- Rh5CuAl6 (Immm): r²SCAN ⟨q_Bader⟩(Rh) -2.25 e, ⟨q_Bader⟩(Cu) -0.88 e, ⟨q_Bader⟩(Al) 2.02 e
- BaSrPdF6 (Aea2): r²SCAN ⟨q_Bader⟩(Ba) 1.73 e, ⟨q_Bader⟩(Sr) 1.74 e, ⟨q_Bader⟩(Pd) 1.14 e, ⟨q_Bader⟩(F) -0.77 e
- ScPd8Ag2 (C2/m): r²SCAN ⟨q_Bader⟩(Sc) 1.67 e, ⟨q_Bader⟩(Pd) -0.24 e, ⟨q_Bader⟩(Ag) 0.12 e
- C10H19Cl2N5O2 (P-1): r2SCAN+rVV10 ⟨q_Bader⟩(C) 0.60 e, ⟨q_Bader⟩(H) 0.24 e, ⟨q_Bader⟩(O) -1.26 e, ⟨q_Bader⟩(N) -1.31 e, ⟨q_Bader⟩(Cl) -0.77 e
- La4FeAg (C2/c): r²SCAN ⟨q_Bader⟩(La) 0.74 e, ⟨q_Bader⟩(Fe) -1.38 e, ⟨q_Bader⟩(Ag) -1.59 e
- Rb2TiAt6 (Fm-3m): r2SCAN+rVV10 ⟨q_Bader⟩(Rb) 0.85 e, ⟨q_Bader⟩(Ti) 1.62 e, ⟨q_Bader⟩(At) -0.55 e
- NdSmO2Cl2 (P4mm): r²SCAN ⟨q_Bader⟩(Nd) 2.18 e, ⟨q_Bader⟩(Sm) 2.18 e, ⟨q_Bader⟩(O) -1.38 e, ⟨q_Bader⟩(Cl) -0.80 e
- LiGd(CN2)2 (P21/m): r²SCAN ⟨q_Bader⟩(Li) 0.89 e, ⟨q_Bader⟩(Gd) 2.17 e, ⟨q_Bader⟩(C) 1.74 e, ⟨q_Bader⟩(N) -1.63 e
- Tl4VCl6 (P4/mnc): r2SCAN+U+rVV10 ⟨q_Bader⟩(Tl) 0.73 e, ⟨q_Bader⟩(V) 1.44 e, ⟨q_Bader⟩(Cl) -0.73 e
- Mg3Au4Al2 (C2/m): r²SCAN ⟨q_Bader⟩(Mg) 1.61 e, ⟨q_Bader⟩(Au) -2.05 e, ⟨q_Bader⟩(Al) 1.68 e
- La2MgAg3 (P-3m1): r²SCAN ⟨q_Bader⟩(La) 1.36 e, ⟨q_Bader⟩(Mg) 1.32 e, ⟨q_Bader⟩(Ag) -1.35 e
- Pd2SbTe3 (P-3m1): r²SCAN ⟨q_Bader⟩(Pd) -0.25 e, ⟨q_Bader⟩(Sb) 0.38 e, ⟨q_Bader⟩(Te) 0.04 e
- GaMo4Te4Se4 (F-43m): r²SCAN ⟨q_Bader⟩(Ga) 0.63 e, ⟨q_Bader⟩(Mo) 0.92 e, ⟨q_Bader⟩(Te) -0.49 e, ⟨q_Bader⟩(Se) -0.59 e
- CsTiBr4 (C2/c): r2SCAN+U+rVV10 ⟨q_Bader⟩(Cs) 0.87 e, ⟨q_Bader⟩(Ti) 1.79 e, ⟨q_Bader⟩(Br) -0.67 e
- C18H10S2 (P21/c): r2SCAN+rVV10 ⟨q_Bader⟩(C) -0.06 e, ⟨q_Bader⟩(H) 0.06 e, ⟨q_Bader⟩(S) 0.20 e
- Ti6Sn2N (Fm-3m): r²SCAN ⟨q_Bader⟩(Ti) 0.91 e, ⟨q_Bader⟩(Sn) -1.72 e, ⟨q_Bader⟩(N) -1.99 e
- BaPdGe (P213): r²SCAN ⟨q_Bader⟩(Ba) 1.25 e, ⟨q_Bader⟩(Pd) -0.89 e, ⟨q_Bader⟩(Ge) -0.36 e
- NbNi6Zn (P4/mmm): r²SCAN ⟨q_Bader⟩(Nb) 1.29 e, ⟨q_Bader⟩(Ni) -0.27 e, ⟨q_Bader⟩(Zn) 0.31 e
- Nb4SiC2 (Cmcm): r²SCAN ⟨q_Bader⟩(Nb) 1.25 e, ⟨q_Bader⟩(Si) -1.28 e, ⟨q_Bader⟩(C) -1.86 e
- Ca2Au2Al3 (C2/m): r²SCAN ⟨q_Bader⟩(Ca) 1.36 e, ⟨q_Bader⟩(Au) -2.70 e, ⟨q_Bader⟩(Al) 0.89 e
- KMn(HCO2)3 (C2/c): r2SCAN+U ⟨q_Bader⟩(K) 0.90 e, ⟨q_Bader⟩(Mn) 1.62 e, ⟨q_Bader⟩(H) 0.04 e, ⟨q_Bader⟩(C) 1.74 e, ⟨q_Bader⟩(O) -1.30 e
- RhPt2Al4 (R-3m): r²SCAN ⟨q_Bader⟩(Rh) -1.56 e, ⟨q_Bader⟩(Pt) -3.40 e, ⟨q_Bader⟩(Al) 2.09 e
- ordered La4Sn0.5Ge2.5 (I-4): r²SCAN ⟨q_Bader⟩(La) 1.40 e, ⟨q_Bader⟩(Sn) -1.79 e, ⟨q_Bader⟩(Ge) -1.88 e
- La6Ag2In (Immm): r²SCAN ⟨q_Bader⟩(La) 0.77 e, ⟨q_Bader⟩(Ag) -1.40 e, ⟨q_Bader⟩(In) -1.84 e